Calculations on La4IrTeSe2 in P2/m with r²SCAN+rVV10 yield an average interband ε₂ between 800 and 2500 nm of 11.
With r²SCAN+SOC, we obtain for holes in Sc2VO4(AsO4) in I-4m2 an absolute Seebeck coefficient S(T = 300 K) at doping level N = 1e+18 cm⁻³ of 678 μV/K, an absolute Seebeck coefficient S(T = 300 K) at doping level N = 1e+19 cm⁻³ of 480 μV/K, an absolute Seebeck coefficient S(T = 300 K) at doping level N = 1e+20 cm⁻³ of 284 μV/K and an absolute Seebeck coefficient S(T = 300 K) at doping level N = 1e+21 cm⁻³ of 116 μV/K.